Within r2SCAN meta-GGA, monoclinic V$_{2}$InNa$_{3}$O$_{8}$ (C2/m, #12) is found to have an electron DOS mass m$_{de}$ of 6.9 mₑ, an effective DOS N$_{c}$ (T = 300 K) of 4.5e+20 cm^-3, a ΔE to next CB of 0.29 eV, an effective mass of holes of 2.7 mₑ, a hole density-of-states effective mass of 3.4 mₑ and an effective density of states for holes at T = 300 K of 1.6e+20 cm^-3.

Within r²SCAN+rVV10, monoclinic PaSm$_{2}$K$_{2}$Se$_{6}$ (C2/m, #12) is found to have an electron DOS mass m$_{de}$ of 1.5 mₑ, an effective DOS N$_{c}$ (T = 300 K) of 4.4e+19 cm^-3, a ΔE to next CB (same spin) of 0.03 eV, an energy separation to the opposite-spin conduction band minimum of 0.09 eV, a hole density-of-states effective mass of 12 mₑ and an effective density of states for holes at T = 300 K of 1.1e+21 cm^-3.

tetragonal CdAg$_{2}$GeS$_{4}$ (I$\bar{4}$2m, #121) was studied in r2SCAN meta-GGA, where its electron DOS mass m$_{de}$ equals 0.17 mₑ, its effective DOS N$_{c}$ (T = 300 K) equals 1.7e+18 cm^-3, its ΔE to next CB equals 2.02 eV, its effective mass of holes equals 1.0 mₑ, its hole density-of-states effective mass equals 2.1 mₑ and its effective density of states for holes at T = 300 K equals 7.4e+19 cm^-3.

tetragonal AlK$_{2}$H$_{4}$F (P4/mmm, #123) was studied in r2SCAN meta-GGA, where its electron DOS mass m$_{de}$ equals 0.57 mₑ, its effective DOS N$_{c}$ (T = 300 K) equals 1.1e+19 cm^-3, its ΔE to next CB equals 1.67 eV, its effective mass of holes equals 1.1 mₑ, its hole density-of-states effective mass equals 1.1 mₑ and its effective density of states for holes at T = 300 K equals 2.7e+19 cm^-3.